With r²SCAN+rVV10, we obtain for C10H10O3 (P-1, no. 2) a cell volume of 405.7 Å³ and a number of formula units Z of 2.
With PET-OMat-S (machine-learned potential), we obtain for Y2Ni2Te (P-6m2) a cell volume (Z = 1) of 111.7 Å³.